Simulation summary

Task: estimate the r²SCAN with the coupling to phonons result for AlTi4N5 (No. 166) (spin-orbit: if heavy).
Answer: linear specific heat coefficient γ_el (r2SCAN, incl. any SOC correction) 12.54 mJ/(mol K²)

Q: What does Eliashberg theory (on r²SCAN's linear response, with PBEsol's spin-orbit correction) give for Hf2AlN MAX phase (No. 194)?
A: The linear specific heat coefficient γ_el (r2SCAN, incl. any SOC correction) is 4.15 mJ/(mol K²), the anisotropic Eliashberg T_c (r2SCAN, with any spin-orbit correction) is 0.0 K, the λ_ep is 0.33, the superconducting transition temperature from isotropic Eliashberg theory is 0.0 K, the λ⟨ω²⟩ (r2SCAN, with any SOC correction) is 340 meV² and the r2SCAN logarithmically averaged phonon energy ħω_log, with the spin-orbit coupling correction if any is 23.2 meV.

Q: What does Eliashberg theory (on r²SCAN's linear response, with PBEsol's spin-orbit correction) give for TaNbCu2Al2 (Amm2)?
A: The linear specific heat coefficient γ_el (r2SCAN, incl. any SOC correction) is 8.43 mJ/(mol K²), the anisotropic Eliashberg T_c (r2SCAN, with any spin-orbit correction) is 0.0 K, the EPC constant λ (r2SCAN, SOC-corrected where applicable) is 0.27, the r2SCAN superconducting transition temperature from isotropic Eliashberg theory including any spin-orbit correction is 0.0 K, the product λ⟨ω²⟩ of EPC constant and mean square phonon frequency is 138.9 meV² and the r2SCAN logarithmically averaged phonon energy ħω_log, with the spin-orbit coupling correction if any is 19.4 meV.

Task: estimate the Eliashberg theory (on r²SCAN's linear response, with PBEsol's spin-orbit correction) result for Ca2AuIn8 (No. 123).
Answer: linear specific heat coefficient γ_el (r2SCAN, incl. any SOC correction) 18.19 mJ/(mol K²), anisotropic Eliashberg T_c (r2SCAN, with any spin-orbit correction) 1.7 K, λ_ep 0.67, superconducting transition temperature from isotropic Eliashberg theory 1.7 K, relative spread of the superconducting gap over the Fermi surface (r2SCAN, with any SOC correction) 23 % and intrinsic London penetration depth from r²SCAN, with any correction for spin-orbit coupling 47 nm

Q: What does r²SCAN with the coupling to phonons give for MgAl3 (No. 221)?
A: The linear specific heat coefficient γ_el (r2SCAN, incl. any SOC correction) is 4.48 mJ/(mol K²).